First-principles data

Crystal & Symmetry & Functional & Remark & Result \\
\hline
Cr5Al & Cmmm & DFT (r2SCAN) & - & total spin moment 0.00 μB per formula unit \\
triclinic CdS$_2$O$_7$ & P-1 & DFT (r2SCAN) & - & net moment 0.00 μB/formula unit \\
monoclinic Co$_2$NiPtCu$_6$ & Pm & hybrid DFT (HSE06) & another spin order may be lower & net moment 4.59 μB/formula unit \\
trigonal Ti$_2$TaC$_2$ & P-3m1 & DFT (PBEsol) & - & total magnetic moment per formula unit 0.00 Bohr magnetons \\
orthorhombic LiGeIrO$_4$ & Imma & DFT (r2SCAN) & - & magnetic moment 0.00 μB/formula unit \\
rhombohedral Rb$_3$SbAs$_6$ & R3 & DFT (r2SCAN) & - & total magnetic moment per formula unit 0.00 μB \\
zinc blende HgSe & F-43m & DFT (PBE) & - & net magnetisation 0.00 μB per formula unit \\
hexagonal TiVAs & P-62m & MS-B86bl & another spin order may be lower & total spin moment 1.27 μB/formula unit \\
orthorhombic RuNi$_5$ & Amm2 & hybrid DFT (HSE06) & another spin order may be lower & magnetic moment per formula unit 6.23 μB \\
tetragonal HoCuAs$_2$ & P4/nmm & HSE12s & other calculations of this phase find no net moment & total spin moment 3.97 μB/formula unit \\
akimotoite (MgSiO$_3$) & R-3 & DFT (r2SCAN) & - & total magnetic moment 0.00 μB/formula unit \\
tetragonal Co$_2$PtNi & P4/mmm & PBEsol+SOC & - & total spin moment 4.51 μB/formula unit \\
RbAuPo & P63/mmc & r2SCANh & - & net magnetic moment 0.00 μB per formula unit \\
tetragonal Fe$_4$Ir$_2$GaSn & P-4m2 & LAK & another spin order may be lower & net magnetic moment 12.15 μB/formula unit \\
IrSn & P-62m & DFT (r2SCAN) & - & magnetic moment per formula unit 0.00 μB \\
orthorhombic Fe$_3$Ni$_2$ & Fmmm & DFT (PBE) & another spin order may be lower & total spin moment 8.71 μB/formula unit \\